{"formula": "yttrium manganese carbide YMnC₂", "sg": "Amm2, orthorhombic", "xc": "r²SCAN", "bulk modulus [GPa]": 141}